First-principles data

Q: What does r²SCAN give for Pb3(PO4)2 (space group C2/c) (remark: without LO-TO splitting)?
A: The highest-frequency Γ mode without LO–TO splitting is 1053 1/cm.